DFT results

Task: estimate the DFT (r2SCAN) result for CuAgAl [#11].
Answer: Cu-3d N(E$_F$) per eV per Cu atom 0.084, Ag-4d N(E$_F$) per eV per Ag atom 0.054 and Al-3p N(E$_F$) per eV per Al atom 0.35

Q: What does DFT (r2SCAN) give for AuSb$_2$P [#25]?
A: The ρλ along the worst axis is 15.4 ×10⁻¹⁶ Ω m².